Computed values

crystal & space group & case & theory & remark & result \\
\hline
ZnCu$_2$V & No. 123 & - & r²SCAN & - & density 8.01 g/cm³; energy relative to competing phases 10 meV per atom; cohesive energy of the solid 3.54 eV/atom; Fermi-level density of states 0.41 per eV per atom \\
MnCaF$_6$ & No. 12 & - & r²SCAN+U & - & hole effective mass at 10° from the a* axis 6.3 m₀; hole effective mass along the b axis 14 m₀; effective mass of holes at 10° to the c-axis 16 m₀ \\
SnYMg$_{14}$ & No. 38 & neutral C interstitial defect (C$_{i}$), 32-atom supercell & GGA-PBEsol & - & average DOS within approximately ±0.4 eV of the Fermi level 0.421 states/eV per atom \\
NiMo$_3$B$_3$ & No. 63 & - & r²SCAN & - & B$_0$ 319 GPa \\
LiP5 & Pna21 & - & r²SCAN & - & upper limit of the phonon spectrum 497 cm^-1; mean vibrational frequency 283 cm^-1; Debye temperature from the first moment of the phonon density of states 542 K; largest phonon DOS gap 50 cm^-1; vibrational zero-point energy 52.6 meV per atom; specific isochoric heat capacity c$_v$ at T = 298 K 0.775 J/(g K) \\
post-perovskite PtCaO$_3$ & - & at T = 300 K & r²SCAN & - & lattice thermal conductivity along the a axis within a single 100 nm grain 30 W m⁻¹ K⁻¹; single-grain lattice thermal conductivity κ$_l$ (b axis, 100 nm grain) 5.7 W m⁻¹ K⁻¹; lattice thermal conductivity κ$_L$ of an individual 100 nm crystallite along the c axis 13 W m⁻¹ K⁻¹ \\
hexagonal TaSi$_2$(10$\bar{1}$0)/cubic TiW(100) [bcc (100)] interface & - & - & r²SCAN+rVV10 & - & interfacial work of separation 4.73 J/m²; shortest distance across the interface 2.40 angstrom; ΔΦ (TaSi$_2$ relative to TiW) 0.77 eV \\
V$_6$Fe$_4$Mg$_3$O$_{24}$ & No. 2 & - & r²SCAN+U & - & shortest V–O distance 1.63 angstrom; shortest Fe–O distance 1.89 angstrom; shortest Mg–O distance 2.01 angstrom \\
CuPt$_4$Ni & No. 123 & - & r²SCAN & - & atomic volume 14 Å^3/atom \\
CoCuRbSe$_3$ & No. 11 & - & r²SCAN & - & shortest Cu–Se distance 2.36 angstrom; shortest Co–Se distance 2.37 angstrom; shortest Rb–Se distance 3.45 angstrom \\
SrMnIrO6 & P312 & - & r²SCAN+U & - & net magnetic moment μ 0.0 Bohr magnetons per atom \\
ZnIn2SnP4 & I-42m & (110) surface, ending in P over 2 In and, on the other side, ending in ZnSnP2 over P & r²SCAN & - & surface energy γ̄ (mean of top and bottom surfaces) 0.76 J/m²; empty surface state depth below E$_C$ 0.21 eV; azimuthally averaged mean surface stress (tensile > 0) 0.4 N/m \\
amorphous GeO$_2$ & - & F interstitial defect (F$_{i}$) & HSE & this method missed its lab check; a learned potential made the glass & standard deviation of the vertical 0 → -1 trap level above the valence band edge, taken over sites 0.52 eV \\
CaBi2O4 & C2/m & (001) surface, 18.3 Å film & HSE & - & calculated lowest direct bandgap 3.250 eV \\
IrBa$_8$O$_2$ & No. 12 & - & r²SCAN+rVV10 & - & μ$_{0M}$ 0.016 T; spin polarization at E$_F$ 6 % \\
HfMo3 & Immm & - & r²SCAN+SOC & - & average DOS within approximately ±0.4 eV of the Fermi level 0.633 states/eV per atom \\